Simulation summary

| compound | symmetry | method | result |
|---|---|---|---|
| Cu-Ag-Sn compound Cu2AgSn | P-6m2, hexagonal | DFT (r2SCAN) | unit cell volume 70.91 Å³; number of atoms in the cell 4 |
| ScAgSe2 (scandium silver selenide) | P212121, orthorhombic | DFT (r2SCAN) | cell volume V (Z = 4) 357.2 Å³ |
| La-Ru-Cu compound La4RuCu | Cmmm, orthorhombic | vdW-DF | unit cell volume 423.8 Å³; number of formula units Z 2 |
| sodium magnesium fluoride (NaMgF3) | Pnma, orthorhombic | SevenNet-l3i5 (machine-learned potential) | cell volume V (Z = 4) 233.9 Å³ |
| Ac2O2Se | Pnma, orthorhombic | r2SCAN+rVV10 | unit cell volume 445.4 Å³; number of atoms in the cell 20 |
| NbWMo | Fmm2 | DFT (LDA) | cell volume V 190.0 Å³; number of atoms in the cell 12 |
| InGaAsP | R3m, rhombohedral | DFT (r2SCAN) | volume of the unit cell (hexagonal axes) 589.6 Å³; number of atoms in the cell 24; volume per atom 24.56 Å³ |
| SrPd(PO4)2 | P-3 | DFT (r2SCAN) | unit cell volume 144.7 Å³; number of formula units Z 1 |
| AgCoRuF6 | P-31c | r2SCAN+U | unit cell volume (Z = 2) 257.2 Å³; volume per atom 14.29 Å³ |
| Co-Pt compound CoPt2 | Immm, orthorhombic | DFT-PBEsol | cell volume (Z = 2) 82.45 Å³ |
| Tl2TaSI5 | I4mm, tetragonal | DFT-PBEsol | unit cell volume (18 atoms) 639.8 Å³; volume per atom 35.55 Å³ |
| Li-Cu compound LiCu | R-3m, rhombohedral | PBE+D3 | unit cell volume (hexagonal axes, 6 atoms) 70.66 Å³ |
| Zn2Cd4S5Se | P1 | AM05 | cell volume V 285.0 Å³; number of atoms in the cell 12; volume per atom 23.75 Å³ |
| Ga2LuAlO6 (gallium lutetium aluminum oxide) | R3, rhombohedral | DFT-PBEsol | unit cell volume (hexagonal axes) 303.7 Å³; number of atoms in the cell 30 |
| KAgMoCl6 (potassium silver molybdenum chloride) | P-31c, trigonal | r2SCAN+U+rVV10 | conventional cell volume (18 atoms) 500.8 Å³ |
| Co4Al2Si3Ge | Cm, monoclinic | optPBE-vdW | volume of the conventional unit cell 256.4 Å³; number of formula units Z 2; volume per atom 12.82 Å³ |
| Cs2CdSnTe4 | C2/c | hybrid DFT (HSE06) | volume of the conventional unit cell (Z = 8) 2874 Å³ |
| BeAl6O10 | P21/c | LAK | unit cell volume (136 atoms) 1187 Å³ |
| Mn3SnB (manganese tin boride) | Pm-3m, cubic | DFT (r2SCAN) | unit-cell volume 72.45 Å³; number of atoms in the cell 5 |
| Cd4Ni2O7 (cadmium nickel oxide) | Cmce, orthorhombic | PBE+U | unit cell volume (52 atoms) 646.4 Å³ |
| zirconium titanate (ZrTiO4) | P21212, orthorhombic | rigid-ion Morse (force field) | volume of the conventional unit cell 138.2 Å³; number of atoms in the cell 12 |
| BaN2 | C2/c | r2SCAN-L | unit cell volume (Z = 4) 219.9 Å³ |
| Ag-Au-Sn compound Ag20Au15Sn | Pmm2, orthorhombic | DFT (r2SCAN) | conventional cell volume (36 atoms) 631.1 Å³ |
| Pb6CdS7 | I4/mmm | DFT (r2SCAN) | unit cell volume 728.8 Å³; number of formula units Z 2; volume per atom 26.03 Å³ |